C10H8BrS8 (C2/c); r2SCAN+rVV10; interband part of Im ε(ω) at a photon energy of 0.5 eV 0.69; interband part of Im ε(ω) at a photon energy of 0.75 eV 2.6; interband part of Im ε(ω) at a photon energy of 1 eV 3.9; interband part of Im ε(ω) at a photon energy of 1.25 eV 1.7; interband part of Im ε(ω) at a photon energy of 1.5 eV 0.82; interband part of Im ε(ω) at a photon energy of 2 eV 0.54
CuGeMn2S4 (I-42m); r2SCAN meta-GGA; interband part of Im ε(ω) at a photon energy of 0.5 eV 1.2; interband part of Im ε(ω) at a photon energy of 0.75 eV 1.6; interband part of Im ε(ω) at a photon energy of 1 eV 2.4; interband part of Im ε(ω) at a photon energy of 1.25 eV 9.7; interband part of Im ε(ω) at a photon energy of 1.5 eV 9.6; interband part of Im ε(ω) at a photon energy of 2 eV 5.6
CaPd4Al3 (R-3m); r2SCAN meta-GGA; interband part of Im ε(ω) at a photon energy of 3 eV 4.8; interband part of Im ε(ω) at a photon energy of 5 eV 5.1
YbNi2Ge2 (I4/mmm); r2SCAN meta-GGA; interband part of Im ε(ω) at a photon energy of 0.5 eV 74; interband part of Im ε(ω) at a photon energy of 0.75 eV 53; interband part of Im ε(ω) at a photon energy of 1 eV 29; interband part of Im ε(ω) at a photon energy of 1.25 eV 16; interband part of Im ε(ω) at a photon energy of 1.5 eV 11; interband part of Im ε(ω) at a photon energy of 2 eV 9.1
intermetallic ScRh2Bi (Fm-3m); r2SCAN meta-GGA; interband part of Im ε(ω) at a photon energy of 0.5 eV 36; interband part of Im ε(ω) at a photon energy of 0.75 eV 13; interband part of Im ε(ω) at a photon energy of 1 eV 11; interband part of Im ε(ω) at a photon energy of 1.25 eV 16; interband part of Im ε(ω) at a photon energy of 1.5 eV 20; interband part of Im ε(ω) at a photon energy of 2 eV 15
intermetallic Pd5Cu7 (C2/m); r2SCAN meta-GGA; interband part of Im ε(ω) at a photon energy of 0.5 eV 51; interband part of Im ε(ω) at a photon energy of 0.75 eV 31; interband part of Im ε(ω) at a photon energy of 1 eV 31; interband part of Im ε(ω) at a photon energy of 1.25 eV 28; interband part of Im ε(ω) at a photon energy of 1.5 eV 23; interband part of Im ε(ω) at a photon energy of 2 eV 16
intermetallic Ba2AgZn3Bi4 (P-4m2); r2SCAN+rVV10; interband part of Im ε(ω) at a photon energy of 3 eV 16; interband part of Im ε(ω) at a photon energy of 5 eV 5.9
calcium copper zinc arsenide Ca2Cu3ZnAs4 (P-4m2); r2SCAN meta-GGA; interband part of Im ε(ω) at a photon energy of 0.5 eV 7.5; interband part of Im ε(ω) at a photon energy of 0.75 eV 7.9; interband part of Im ε(ω) at a photon energy of 1 eV 8.1; interband part of Im ε(ω) at a photon energy of 1.25 eV 5.6; interband part of Im ε(ω) at a photon energy of 1.5 eV 5.2; interband part of Im ε(ω) at a photon energy of 2 eV 9.3
intermetallic Zr3NbBi (C2/m); r2SCAN meta-GGA; interband part of Im ε(ω) at a photon energy of 3 eV 18; interband part of Im ε(ω) at a photon energy of 5 eV 11
intermetallic Y2ScIr2 (P4/mbm); r2SCAN meta-GGA; interband part of Im ε(ω) at a photon energy of 3 eV 15; interband part of Im ε(ω) at a photon energy of 5 eV 6.7
Sr2Ni2Sn2N (C2/m); r2SCAN meta-GGA; interband part of Im ε(ω) at a photon energy of 0.5 eV 52; interband part of Im ε(ω) at a photon energy of 0.75 eV 30; interband part of Im ε(ω) at a photon energy of 1 eV 20; interband part of Im ε(ω) at a photon energy of 1.25 eV 17; interband part of Im ε(ω) at a photon energy of 1.5 eV 14; interband part of Im ε(ω) at a photon energy of 2 eV 12
intermetallic Zr3Cu3Zn8 (Immm); r2SCAN meta-GGA; interband part of Im ε(ω) at a photon energy of 0.5 eV 80; interband part of Im ε(ω) at a photon energy of 0.75 eV 48; interband part of Im ε(ω) at a photon energy of 1 eV 43; interband part of Im ε(ω) at a photon energy of 1.25 eV 31; interband part of Im ε(ω) at a photon energy of 1.5 eV 23; interband part of Im ε(ω) at a photon energy of 2 eV 16